With DFT-r2SCAN, we obtain for monoclinic Eu2Pd2In [C2/c] a total magnetic moment per formula unit of 14.16 Bohr magnetons.